* orthorhombic MgCs2H4 (space group Pnma): the Bethe-Salpeter equation (on r2SCAN's bands) binding energy of the lowest singlet exciton by the Bethe-Salpeter equation 1.087 eV, height of the lowest singlet exciton above the lowest triplet 312.7 meV, best-polarised oscillator strength of the first bright exciton 2.4 per nm³, total oscillator strength of the first bright exciton 0.80 per nm³, separation of the lowest singlet from the first that isn't dark 58 meV, height of the first bright exciton above the lowest singlet 58 meV